Simulation summary

| formula | symmetry | functional | result |
|---|---|---|---|
| Ni7Ga | #187 | r2SCAN | unscreened free-electron (Drude) plasma energy 4.59 eV; smallest eigenvalue of the unscreened plasma frequency tensor 4.30 eV; lowest-energy plasmon 12.10 eV; localized surface plasmon resonance quality factor −ε_1/ε_2 at 633 nm 0.50; solar absorptance α_s (opaque) 29 %; daylight transmission at 10 nm thickness 22 % |
| Sr2Zn3Si | #69 | r2SCAN | unscreened free-electron (Drude) plasma energy 3.12 eV; smallest eigenvalue of the unscreened plasma frequency tensor 1.66 eV; lowest-energy plasmon 11.22 eV; localized surface plasmon resonance quality factor −ε_1/ε_2 at 633 nm 0.94; solar absorptance α_s (opaque) 40 %; daylight transmission at 10 nm thickness 47 % |
| NaTeI4 | #119 | r2SCAN+rVV10 | unscreened free-electron (Drude) plasma energy 3.98 eV; smallest eigenvalue of the unscreened plasma frequency tensor 0.24 eV; lowest-energy plasmon 3.34 eV; width of the transparency window above the plasmon 0.00 eV; solar absorptance α_s (opaque) 47 % |
| PdBiSb | #129 | r2SCAN+rVV10 | unscreened free-electron (Drude) plasma energy 4.77 eV; smallest eigenvalue of the unscreened plasma frequency tensor 4.10 eV; lowest-energy plasmon 14.94 eV; localized surface plasmon resonance quality factor −ε_1/ε_2 at 633 nm 0.37; solar absorptance α_s (opaque) 29 %; daylight transmission at 10 nm thickness 16 % |
| FeNi3B2 | #42 | r2SCAN | unscreened free-electron (Drude) plasma energy 4.14 eV; smallest eigenvalue of the unscreened plasma frequency tensor 3.94 eV; lowest-energy plasmon 23.34 eV; solar absorptance α_s (opaque) 41 %; daylight transmission at 10 nm thickness 21 %; hyperbolic window width 0.00 eV |
| Ba2Sr3Pd2 | #12 | r2SCAN | unscreened free-electron (Drude) plasma energy 1.83 eV; localized surface plasmon resonance quality factor −ε_1/ε_2 at 633 nm 0.54; solar absorptance α_s (opaque) 45 %; daylight transmission at 10 nm thickness 48 %; hyperbolic window width 0.00 eV |
| Y6ScSe8 | Fm-3m | r2SCAN+rVV10 | unscreened free-electron (Drude) plasma energy 4.23 eV; lowest-energy plasmon 2.04 eV; width of the transparency window above the plasmon 0.00 eV; localized surface plasmon resonance quality factor −ε_1/ε_2 at 633 nm 0.23; solar absorptance α_s (opaque) 47 %; daylight transmission at 10 nm thickness 83 % |
| Ni3Pd2In8 | #65 | r2SCAN | unscreened free-electron (Drude) plasma energy 6.03 eV; smallest eigenvalue of the unscreened plasma frequency tensor 5.76 eV; lowest-energy plasmon 12.15 eV; localized surface plasmon resonance quality factor −ε_1/ε_2 at 633 nm 0.14; solar absorptance α_s (opaque) 32 %; daylight transmission at 10 nm thickness 28 % |
| HfRhZn2 | Pmmn | r2SCAN | unscreened free-electron (Drude) plasma energy 4.24 eV; smallest eigenvalue of the unscreened plasma frequency tensor 3.67 eV; lowest-energy plasmon 15.71 eV; solar absorptance α_s (opaque) 46 %; daylight transmission at 10 nm thickness 20 %; hyperbolic window width 0.00 eV |
| ZrMnRu2 | #123 | r2SCAN | unscreened free-electron (Drude) plasma energy 4.95 eV; smallest eigenvalue of the unscreened plasma frequency tensor 4.80 eV; lowest-energy plasmon 12.22 eV; solar absorptance α_s (opaque) 43 %; daylight transmission at 10 nm thickness 20 %; hyperbolic window width 0.00 eV |
| BaInGeF | #129 | r2SCAN+rVV10 | unscreened free-electron (Drude) plasma energy 2.44 eV; smallest eigenvalue of the unscreened plasma frequency tensor 0.11 eV; lowest-energy plasmon 0.85 eV; width of the transparency window above the plasmon 0.68 eV; solar absorptance α_s (opaque) 60 %; daylight transmission at 10 nm thickness 23 % |
| SrRu4B4 | P42/n | r2SCAN | unscreened free-electron (Drude) plasma energy 2.28 eV; smallest eigenvalue of the unscreened plasma frequency tensor 2.11 eV; lowest-energy plasmon 18.92 eV; solar absorptance α_s (opaque) 48 %; daylight transmission at 10 nm thickness 23 %; hyperbolic window width 0.00 eV |